Calculations on hexagonal CaCoOS (space group No. 186) with r2SCAN yield a band-gap shift per unit pressure of -26.5 meV/GPa, a calculated change in band gap per unit volumetric strain of 2.04 eV, a calculated dE_g^dir/d ln V of 1.84 eV, a d(log moment)/d(log volume) of 0.24 and a B of 77.1 GPa.

With r2SCAN, we obtain for monoclinic Mg2PdGa6 (space group No. 12) a volume-normalized absorption cross section of a small nanosphere in water (400–700 nm) of 8.8 μm²/μm³ and a volume-normalized absorption cross section of a small nanosphere in water (700–1350 nm) of 2.6 μm²/μm³.

With r2SCAN, we obtain for orthorhombic MoIrPt (space group No. 44) a density of states at the Fermi level with spin-orbit coupling of 0.73 per eV per atom.

With r2SCAN0, we obtain for monoclinic Ba2YAg5S6 (space group No. 12) (+0.5% (010) biaxial strain) a calculated band gap of 3.0 eV.

With HSE06, we obtain for triclinic SrZnCo(PO4)2 (space group No. 2) a maximum magnitude of the atomic-sphere moment μ(Co) of 2.61 Bohr magnetons.

With r2SCAN+rVV10, we obtain for orthorhombic Sr2AgSb (space group No. 38) a ⟨q_Bader⟩(Sr) of 1.36 e, a ⟨q_Bader⟩(Ag) of -1.10 e and a ⟨q_Bader⟩(Sb) of -1.62 e.

Calculations on MgNi2O3 (space group P-3m1) with r2SCAN+U yield a basal-plane hole effective mass of 2.3 m_0 and a m*_h,∥c of 3.9 m_0.

With r2SCAN+U+rVV10, we obtain for trigonal Cs3KCr2Br9 (space group No. 164) a depth of the opposite-spin VBM below the overall VBM of 1.33 eV and an opposite-spin CBM relative to the overall CBM of 2.31 eV.